Calculated properties

Task: estimate the DFT (r2SCAN) result for ordered Ta₀.₂Nb₀.₈Mo in P4/mmm (remark: metallic, and in good metals electrons carry most of the heat).
Answer: Pugh's ductility index (B/G) 2.94, longitudinal speed of sound 5.71 km s⁻¹, transverse acoustic velocity 2.76 km s⁻¹, mean sound speed 3.10 km s⁻¹, characteristic Debye temperature Θ 362 K and κ_ph,min 0.96 W m⁻¹ K⁻¹

Task: estimate the DFT (r2SCAN) result for YScNi2Bi2 in Pm.
Answer: average QTAIM atomic volume of Y 15.8 Å³, average QTAIM atomic volume of Sc 12.1 Å³, average QTAIM atomic volume of Ni 17.9 Å³ and average QTAIM atomic volume of Bi 31.7 Å³

Q: What does r2SCAN+D3(BJ) give for monoclinic As₂Te₃ ([001], [010] shear strain component = +3%)?
A: The harmonic average of the effective mass of holes over crystal directions is 0.148 m_e, the ΔE vs. the undeformed cell is 2.911 meV per atom and the shear stress σ_s is 1.067 GPa.
In the lab, unstrained As2Te3 (C2/m) shows a hole mass of 0.5 m_e.

Q: What does r2SCAN+rVV10 give for As₄CaCdGe₂ in I4̄?
A: The D_calc is 4.79 g/cm³, the E_compound − E_competing phases is 136 meV per atom and the cohesive energy is 3.29 eV atom⁻¹.

Q: What does r2SCAN+U give for CuH₄O₁₂S₂Tb₂ in P2₁/c?
A: The S quadrupolar coupling magnitude is 4.30 MHz and the position of the highest-frequency peak in the sulfur NQR spectrum is 2.33 MHz.

Task: estimate the DFT (r2SCAN) result for EuO₉Ra₃Ta₂ in P3̄m1.
Answer: avg. Bader charge (Ra) 1.62 e, avg. Bader charge (Eu) 1.68 e, avg. Bader charge (Ta) 2.92 e and avg. Bader charge (O) -1.37 e

Task: estimate the DFT (r2SCAN) result for Ag₃AlLa₂ in Cm (remark: metallic, and in good metals electrons carry most of the heat).
Answer: κ_e (Wiedemann–Franz, 300 K) 9.8 W m⁻¹ K⁻¹, Pugh's ductility index (B/G) 3.33, longitudinal speed of sound 3.50 km s⁻¹, transverse acoustic velocity 1.62 km s⁻¹, mean sound speed 1.83 km s⁻¹, characteristic Debye temperature Θ 188 K and κ_ph,min 0.45 W m⁻¹ K⁻¹

Q: What does DFT (r2SCAN) give for Al₃CaRh₂ in Cmcm?
A: The G is 42.1 GPa, the elastic modulus is 110 GPa, the Poisson's ratio is 0.31, the D_calc is 5.00 g/cm³, the B is 90.5 GPa and the universal anisotropy index A^U is 1.4.